DFT results

When beta-SiZr (space group Cmcm, no. 63) is calculated with r²SCAN, the product λ⟨ω²⟩ of EPC constant and mean square phonon frequency in r2SCAN, with any SOC correction is 154 meV² and the r2SCAN logarithmically averaged phonon energy ħω_log, with the spin-orbit coupling correction if any is 25.3 meV.
When SSb3Zr5 (space group P6_3/mcm, no. 193) is calculated with Eliashberg theory (on r2SCAN's linear response, with PBEsol's spin-orbit correction), the product λ⟨ω²⟩ of EPC constant and mean square phonon frequency in r2SCAN, with any SOC correction is 157 meV² and the r2SCAN logarithmically averaged phonon energy ħω_log, with the spin-orbit coupling correction if any is 14.1 meV.